r²SCAN with HSE06 band edges gives magnesium substituting for samarium in RbSmO2 (R-3m) (in the growth that favours it most) (remark: further charges may be stable) a midgap formation energy of 0.79 eV.

r²SCAN+rVV10 with HSE06 band edges gives a selenium-site vacancy in Tl2GeSe3 (P-1) (site 2i at 0.24 0.78 0.08, in the growth that favours it most) (remark: further charges may be stable; From another starting structure this defect rearranged the whole cell, so a lower form exists, its energies are upper limits, and its levels may be wrong) a midgap formation energy of 0.78 eV.

r²SCAN+rVV10 with HSE06 band edges predicts that Bi vacancy in LaBi3Se6 (P21/m) (site 2e at 0.34 0.25 0.44, in the growth that favours it most) (remark: further charges may be stable) has a midgap formation energy of 1.28 eV.

r²SCAN+rVV10 with HSE06 band edges predicts that antimony substituting for tellurium in 3R-MoTe2 (site 3a at 0 0 0.42, in the growth that favours it most) has a midgap formation energy of 0.61 eV.